AgNiSnS₄ in Imma, No. 74; r2SCAN meta-GGA; states at Fermi level with spin-orbit coupling 0.26 per eV per atom
TaNbW in Fmm2; r2SCAN meta-GGA; states at Fermi level with spin-orbit coupling 0.95 per eV per atom; cohesive energy with spin-orbit coupling 7.18 eV/atom
UB₂C in R3̄m, No. 166; r2SCAN meta-GGA; states at Fermi level with spin-orbit coupling 0.47 per eV per atom
La₈SiTe₄S₃ in R3̄m, No. 166; r²SCAN+rVV10; states at Fermi level with spin-orbit coupling 0.47 per eV per atom